First-principles data

## CoCrO4H2 in Pmc21
r2SCAN+U+rVV10 results
formation enthalpy: -1.52 eV/atom

## AlGa2P2As in P3m1
MACE-MPA-0 (machine-learned potential) results
formation enthalpy: -0.45 eV/atom

## strontium platinum arsenide Sr2PtAs in Fm-3m
DFT-r2SCAN results
formation enthalpy: -0.90 eV/atom

## InS2H in Pmn21
DFT-r2SCAN results
formation enthalpy: -0.53 eV/atom

## intermetallic Ag3Pd in Pm-3m
DFT-r2SCAN results
remark: doubtful: it includes the strain energy of another functional's geometry
formation enthalpy: -0.06 eV/atom

## intermetallic Pd2CuIn in P-6m2
DFT-PBEsol results
formation enthalpy: -0.13 eV/atom

## magnesium nitride MgN6 in P63/m
DFT-PBEsol results
formation enthalpy: 0.06 eV/atom

## intermetallic Hf5Pd14 in P4/m
DFT-r2SCAN results
formation enthalpy: -0.78 eV/atom

## intermetallic Li3Al4 in P-4m2
DFT-r2SCAN results
formation enthalpy: -0.12 eV/atom

## SnGeO4 in I-4
DFT-HSE06 results
formation enthalpy: -1.51 eV/atom

## lithium cobalt rhodium oxide Li2CoRhO4 in Pmc21
r2SCAN+U results
formation enthalpy: -1.55 eV/atom

## calcium yttrium tin carbide CaY2SnC in P4/mmm
DFT-r2SCAN results
formation enthalpy: -0.69 eV/atom

## Mo2N3H9Cl6 in Cm
r2SCAN+rVV10 results
formation enthalpy: -0.82 eV/atom

## Mg3AsH in Pm-3m
DFT-r2SCAN results
formation enthalpy: -0.07 eV/atom

## GeCl2 in Pnnm
rev-vdW-DF2 results
formation enthalpy: -0.92 eV/atom

## HgTe in F-43m
DFT-r2SCAN results
formation enthalpy: -0.20 eV/atom
experimental value: formation enthalpy -33.9 kJ/mol, or -0.176 eV/atom (298 K)